Simulation summary

WC run on Sc6As5Te (space group C2/m, no. 12), Te_As^{×} (site 1 of 3), 36-atom supercell (remark: doubtful: the average over energy may be far from the value at the Fermi level itself, and can even change the other way) finished: average DOS within approximately ±0.4 eV of the Fermi level = 0.276 states/eV per atom
r2SCAN+rVV10 run on amorphous Ge25Se55Te20 (remark: a learned potential made the glass; this method failed its lab check; its conductivities tend to be low) finished: Allen-Feldman thermal conductivity at 100 K = 0.117 W m⁻¹ K⁻¹, Allen-Feldman thermal conductivity at 150 K = 0.124 W m⁻¹ K⁻¹, Allen-Feldman thermal conductivity at 200 K = 0.127 W m⁻¹ K⁻¹, Allen-Feldman thermal conductivity at 250 K = 0.129 W m⁻¹ K⁻¹, Allen-Feldman thermal conductivity at 400 K = 0.131 W m⁻¹ K⁻¹, Allen-Feldman thermal conductivity at 500 K = 0.131 W m⁻¹ K⁻¹
r2SCAN run on AlZr6C4 (space group Cmcm, no. 63) finished: mean atoms-in-molecules (AIM) charge on Zr = 1.65 e, mean atoms-in-molecules (AIM) charge on Al = -1.45 e, mean atoms-in-molecules (AIM) charge on C = -2.11 e
r2SCAN with HSE06 band edges run on alpha-P3N5 (space group C2/c), interstitial N (remark: further charges may be stable) finished: zero-phonon energy for hole capture at a centre of charge -1 = 2.67 eV, classical activation energy for non-radiative capture of a hole by the defect with charge -1 = 0.07 eV
r2SCAN+rVV10 run on CaCrO4(100) (I4_1/amd) on Cs2PbCl6(111) (Fm-3m) finished: ideal work of separation = 0.377 J/m2, shortest distance across the interface = 2.92 Å, interface dipole barrier = 0.889 eV
HSE06 run on MgIn4GeSe8 (space group R3m) finished: theoretical energy gap including spin-orbit interaction = 0.00 eV
r2SCAN run on Al2Cu4CrTi (space group P4/mmm, no. 123) finished: intraband plasma frequency = 3.29 eV, root-mean-square Fermi velocity = 4.04 ×10⁵ m/s, figure of merit ρ_0λ = 19.3 ×10⁻¹⁶ Ω m², minimum unscreened plasma frequency = 2.97 eV, max. plasma freq. = 3.86 eV, product of resistivity and electron mean free path along the most favourable axis = 14.4 ×10⁻¹⁶ Ω m²
HSE06 run on BeZn4S5 (space group I-4m2, no. 119) finished: theoretical band gap = 3.8 eV
r2SCAN+U run on NiK2TeO6 (space group R3, no. 146) finished: mean atoms-in-molecules (AIM) charge on K = 0.86 e, mean atoms-in-molecules (AIM) charge on Ni = 1.55 e, mean atoms-in-molecules (AIM) charge on Te = 3.36 e, mean atoms-in-molecules (AIM) charge on O = -1.11 e
r2SCAN+rVV10 run on C10H16Br4Se (space group C2/c, no. 15) finished: 2p orbital population per C atom (occupied states) = 3.2, 1s orbital population per H atom (occupied states) = 0.7, centre of gravity of the occupied H 1s states with respect to the top of the valence band = -4.61 eV, 4p orbital population per Se atom (occupied states) = 3.4, 4p orbital population per Br atom (occupied states) = 5.3, centre of gravity of the occupied Br 4p states with respect to the top of the valence band = -1.19 eV
r2SCAN run on CuCoTiHf (space group F-43m, no. 216) finished: density of states at the Fermi level with spin-orbit coupling = 0.48 per eV per atom, E_coh with spin-orbit coupling = 5.02 eV/atom
HSE06+SOC run on KMgAsO4·6H2O (space group Pmn21), holes (remark: The holes are so heavy that they may hop rather than move in bands, which the calculation assumes) finished: maximum power factor per unit relaxation time (PF/τ) at 300 K = 4.7 ×10¹⁰ W/(m K² s), maximum power factor per unit relaxation time (PF/τ) at 600 K = 5.0 ×10¹⁰ W/(m K² s), maximum power factor per unit relaxation time (PF/τ) at 900 K = 4.4 ×10¹⁰ W/(m K² s)